Calculated properties

NbMn$_2$ (P6$_3$/mmc, No. 194) by RPBE => a-axis lattice constant 4.860 angstrom, cell parameter along the c axis 7.992 angstrom [measured: a = 4.891, c = 7.969 Å (MgZn2 type (C14))]
Ta5Ti3 (Im-3m) by HSE06 => density of states within about 0.2 eV of the Fermi energy 1.503 states/eV per atom
AuAg (P2$_1$/m, No. 11) by PBEsol => volume 17 Å³ per atom
Mn2FeCr3O8 (R-3m) by r2SCAN+U => C$_{11}$ 282 GPa, C$_{12}$ 141 GPa, C$_{13}$ 129 GPa, C$_{33}$ 291 GPa, C$_{44}$ 56.6 GPa, C$_{14}$ 17.2 GPa
wurtzite ZnO, F at the O position complexed with Si at the Zn position by r2SCAN (remark: F_O–Si_Zn(+1) has rearranged away from the named sites; at or just beyond a band edge in HSE06) => (+3/+1) transition level above the valence band 1.60 eV
Y$_3$PtAg$_2$In$_3$ (P$\bar{6}$2m, No. 189) by r2SCAN => lightness (L*) 76, CIE 1976 a* coordinate 2, CIELAB b* 4, chroma C* 4
Ta$_3$Nb$_5$AlGaGe$_2$ (P1, No. 1) by r2SCAN => E$_{form}$ -0.4 eV per atom
MoRuCoSi3 (R3m), As substituting for Si (next to 4 Co and 6 Si), 1 in 18 by r2SCAN => a-axis lattice constant 3.906 angstrom, cell parameter along the c axis 39.73 angstrom, average distance from the dopant site to its 10 nearest neighbors 2.620 angstrom, ΔV$_{atom}$/V$_{atom}$ 0.668 %